Computed values

compound & symmetry & theory & result \\
\hline
PbCd2SSe2 & P-3m1 & r2SCAN & cell volume (Z = 1) 144.1 Å³; volume per atom 24.01 Å³ \\
ZnSr$_3$O$_4$ & I$\bar{4}$2m & r2SCAN & volume of the unit cell 265.7 Å³; number of formula units Z 2 \\
Pt$_2$LaSi & R$\bar{3}$m & vdW-DF2 & volume of the unit cell (hexagonal axes, 12 atoms) 268.1 Å³ \\
NbN & Fm-3m & LAK & cell volume V (Z = 4) 90.79 Å³ \\
NaAlS2 & I-42d & PBEsol & unit-cell volume (Z = 4) 356.1 Å³ \\
SrTlF$_5$ & C2/c & r2SCAN+rVV10 & unit-cell volume (Z = 4) 369.0 Å³ \\
ZrGe & Pnma & r2SCAN & volume of the unit cell 150.4 Å³; number of atoms in the cell 8 \\
CoHf$_2$ & I4/mcm & PBEsol & volume of the unit cell (Z = 4) 208.0 Å³ \\